Simulation summary

According to r2SCAN, tetragonal Gd2AlGe2H [P4/mbm, #127] has a unit-cell volume of 217.1 Å³ and a number of formula units Z of 2.
According to r2SCAN+U, cubic ZnCoAl4O8 [F-43m, #216] has a unit-cell volume of 530.3 Å³ and a number of formula units Z of 4.
At the PBEsol level, rhombohedral Ba2BiSbO6 [R-3, #148] shows a unit-cell volume (hexagonal axes, 30 atoms) of 466.6 Å³ and a volume per atom of 15.55 Å³.
According to r2SCAN+U, triclinic CuMgP2O7 [P-1, #2] has a unit-cell volume (22 atoms) of 235.6 Å³ and a volume per atom of 10.71 Å³.
According to PBEsol, MgHfAg2 [Fm-3m] has a unit-cell volume (Z = 4) of 290.0 Å³.
At the r2SCAN level, trigonal LuZr2N [P-3m1, #164] shows a unit-cell volume (8 atoms) of 151.7 Å³.
According to PET-MAD-S 1.6 (machine-learned potential), orthorhombic RhPS [Pmn21, #31] has a unit-cell volume (6 atoms) of 93.61 Å³.
According to PBE, tetragonal Ba4Zr2TiNbO12 [I4/mmm, #139] has a unit-cell volume of 574.7 Å³ and a number of formula units Z of 2.
At the PBE+D3 level, orthorhombic antimony(III) fluoride (SbF3) [Ama2, #40] shows a unit-cell volume of 265.6 Å³, a number of formula units Z of 4 and a volume per atom of 16.60 Å³.
At the PBEsol level, Mn2Fe4CoNi5 [Pmm2] shows a unit-cell volume (Z = 1) of 126.8 Å³.
According to rVV10, monoclinic TiSnS3Se [Pm, #6] has a unit-cell volume of 273.5 Å³, a number of formula units Z of 2 and a volume per atom of 22.79 Å³.
At the r2SCAN+rVV10 level, monoclinic PtSnSeS2 [C2/m, #12] shows a unit-cell volume (20 atoms) of 491.9 Å³.
At the r2SCAN+U+rVV10 level, trigonal MnScInBr6 [P312, #149] shows a unit-cell volume of 286.7 Å³ and a number of atoms in the cell of 9.
According to optB88-vdW, tetragonal Bi2OS2 [P4/nmm, #129] has a unit-cell volume of 223.2 Å³ and a number of atoms in the cell of 10.
According to r2SCAN+rVV10, trigonal CsCuAl2Br8 [P-3, #147] has a unit-cell volume (12 atoms) of 358.2 Å³.
At the HSE06+D3 level, C6H4BClF3PO2 [C2/c] shows a unit-cell volume of 1990 Å³, a number of formula units Z of 8 and a volume per atom of 13.82 Å³.